Computed values

MgBeZn2Se4 in I-42m, tetragonal was studied in N12-SX, where its calculated lowest direct bandgap equals 3.275 eV.

Within r²SCAN, BaRuSbO6 in P312, trigonal (T/K = 600) is found to have a cubic force at classical thermal amplitudes (% of harmonic) of 20, a four-phonon share of heat-carrying phonon scattering in per cent of 12 and a percentage contribution of tunneling to thermal conductivity of 9.

the (0001) MgZn2N2 surface in P-3m1, trigonal (terminated by Zn over N, from the bulk band edges) was studied in r²SCAN, where its valence band maximum below the vacuum level equals 3.70 eV.

Ge5S4Te in R-3m was studied in GGA-PBEsol, where its volume per atom equals 20.3 A^3/atom.

CaPt5Sb2 in Immm, orthorhombic was studied in r²SCAN, where its free-carrier plasma energy without interband screening equals 3.61 eV, its minimum unscreened plasma energy over polarizations equals 3.47 eV, its lowest-energy plasmon equals 13.76 eV, its negative of the ratio of the real to the imaginary part of the permittivity at 633 nm equals 0.23, its opaque-surface solar absorptance α_sol equals 42 % and its T_lum (film thickness 10 nm) equals 28 %.

Within GGA-PBEsol, the (110) Ra2SrPtO6 surface in Fm-3m, cubic (12.1 Å thick) is found to have a specific surface energy of 0.89 J m⁻².

Within r2SCAN+U, CrH2P3O10 in P21/c is found to have a first-order pressure coefficient of the electronic gap of 48.3 meV/GPa, a calculated derivative of the band gap with respect to ln V of -1.69 eV, a calculated volume deformation potential of the minimum direct band gap of -1.67 eV, a d ln M/d ln V of 0.01 and a bulk modulus of 35.0 GPa.

Within r²SCAN, Pr3Ni in Pnma is found to have a C44 of 6.6 GPa, a C55 of 17.0 GPa and a C66 of 17.8 GPa.

Within GGA-PBEsol, the (10-10) Ti4SnC3 surface in P63/mmc, hexagonal is found to have a work function φ of 3.98 eV.

Within r²SCAN, Zr4BN in Imma, orthorhombic is found to have a phonon energy ħω below which 50% of the resistivity ρ(77 K) arises of 18 meV.

Within r2SCAN+rVV10, LaZr4Se8 in R-3m, rhombohedral is found to have an interband imaginary permittivity ε″ at 3 eV of 3.7 and an interband imaginary permittivity ε″ at 5 eV of 8.7.

Ba2ScIrO6 in Fm-3m (at 300 K) was studied in r²SCAN, where its phonon frequency below which 50% of the heat is carried for a grain size of 100 nm equals 85 cm-1 and its phonon frequency below which 90% of the heat is carried for a grain size of 100 nm equals 259 cm-1.

Within r²SCAN, ZrIrSi in P-62m, hexagonal is found to have a DOS within ~0.2 eV of EF of 0.431 states/eV per atom.

Within r²SCAN, Ba3SrZn2W2O12 in R3m (at 300 K) is found to have a CV of 2.56 MJ/(m³ K) and a cubic force at classical thermal amplitudes (% of harmonic) of 16.

CaMg2Pt2 in P4/mbm, tetragonal was studied in r²SCAN, where its free-carrier plasma energy without interband screening equals 5.15 eV, its minimum unscreened plasma energy over polarizations equals 4.00 eV, its lowest-energy plasmon equals 9.24 eV, its negative of the ratio of the real to the imaginary part of the permittivity at 633 nm equals 0.55, its opaque-surface solar absorptance α_sol equals 37 % and its T_lum (film thickness 10 nm) equals 35 %.

Ti7SiN8 in Fm-3m, cubic was studied in r²SCAN, where its volume per atom equals 9.3 A^3/atom.